{"formula": "CsCdAuS2", "sg": "Cmme", "xc": "revPBE+D3", "ΔEf [eV per atom]": -0.70}